Calculated properties

According to r2SCAN meta-GGA, tetragonal Ti<sub>2</sub>MnNiPt<sub>2</sub>Ga<sub>2</sub> in P-4m2 has a density of states at the Fermi level with spin-orbit coupling of 0.61 per eV per atom.